Simulation summary

At the r2SCAN level, cubic Ga3RuSc in #221 shows a magnitude of CQ(Ru) of 19.0 MHz and a highest zero-field quadrupole resonance frequency of the Ru nuclei of 5.69 MHz.
At the r2SCAN level, tetragonal ScSbO4 in #109 shows a magnitude of CQ(Sb) of 145 MHz and a highest zero-field quadrupole resonance frequency of the Sb nuclei of 42.9 MHz.
According to r2SCAN+rVV10, monoclinic C11H14ClNOS in #4 has a magnitude of CQ(N) of 3.66 MHz, a highest zero-field quadrupole resonance frequency of the N nuclei of 2.99 MHz, a main component Vzz of the EFG tensor at S of -18.0 ×10²¹ V/m², a S-site field-gradient asymmetry parameter of 0.55, a magnitude of CQ(S) of 30.3 MHz and a highest zero-field quadrupole resonance frequency of the S nuclei of 15.9 MHz.
At the r2SCAN+U level, trigonal Tc2NiSr3O9 in #164 shows a magnitude of CQ(Tc) of 12.5 MHz and a highest zero-field quadrupole resonance frequency of the Tc nuclei of 2.08 MHz.
According to r2SCAN+U, Na2Ba6Mn2Ru2O17 in P63/mmc has a magnitude of CQ(Mn) of 2.20 MHz, a highest zero-field quadrupole resonance frequency of the Mn nuclei of 0.649 MHz, a main component Vzz of the EFG tensor at Ru of -1.48 ×10²¹ V/m², a Ru-site field-gradient asymmetry parameter of 0.02, a magnitude of CQ(Ru) of 16.5 MHz and a highest zero-field quadrupole resonance frequency of the Ru nuclei of 4.94 MHz.
According to r2SCAN, hexagonal AlZnZr4N2 in #187 has a magnitude of CQ(Al) of 17.9 MHz, a highest zero-field quadrupole resonance frequency of the Al nuclei of 5.36 MHz, a main component Vzz of the EFG tensor at N of -0.26 ×10²¹ V/m², a N-site field-gradient asymmetry parameter of 0.00, a magnitude of CQ(N) of 0.129 MHz and a highest zero-field quadrupole resonance frequency of the N nuclei of 0.096 MHz.
According to r2SCAN, triclinic MoTa2Ti4 in #2 has a magnitude of CQ(Mo) of 3.13 MHz and a highest zero-field quadrupole resonance frequency of the Mo nuclei of 0.847 MHz.
According to r2SCAN+rVV10, monoclinic Na2K3RbI6 in #12 has a magnitude of CQ(Na) of 0.243 MHz and a highest zero-field quadrupole resonance frequency of the Na nuclei of 0.129 MHz.
According to r2SCAN, tetragonal Ru2CaP2 in #139 has a magnitude of CQ(Ru) of 28.3 MHz, a highest zero-field quadrupole resonance frequency of the Ru nuclei of 8.50 MHz, a main component Vzz of the EFG tensor at P of 3.67 ×10²¹ V/m² and a P-site field-gradient asymmetry parameter of 0.00.
At the r2SCAN level, CaMn6GaGe5 in P-6m2 shows a magnitude of CQ(Mn) of 42.8 MHz, a highest zero-field quadrupole resonance frequency of the Mn nuclei of 12.7 MHz, a main component Vzz of the EFG tensor at Ga of -13.9 ×10²¹ V/m², a Ga-site field-gradient asymmetry parameter of 0.16, a magnitude of CQ(Ga) of 57.6 MHz and a highest zero-field quadrupole resonance frequency of the Ga nuclei of 28.9 MHz.
At the r2SCAN+rVV10 level, monoclinic ScCsGeTe3 in #11 shows a magnitude of CQ(Sc) of 3.69 MHz, a highest zero-field quadrupole resonance frequency of the Sc nuclei of 0.745 MHz, a main component Vzz of the EFG tensor at Ge of -6.21 ×10²¹ V/m², a Ge-site field-gradient asymmetry parameter of 0.43, a magnitude of CQ(Ge) of 29.4 MHz and a highest zero-field quadrupole resonance frequency of the Ge nuclei of 4.83 MHz.
According to r2SCAN+U, garnet-type Cr2Li3Na3F12 has a magnitude of CQ(Li) of 0.019 MHz, a highest zero-field quadrupole resonance frequency of the Li nuclei of 0.010 MHz, a main component Vzz of the EFG tensor at Cr of -0.73 ×10²¹ V/m², a Cr-site field-gradient asymmetry parameter of 0.00, a magnitude of CQ(Cr) of 2.65 MHz and a highest zero-field quadrupole resonance frequency of the Cr nuclei of 1.33 MHz.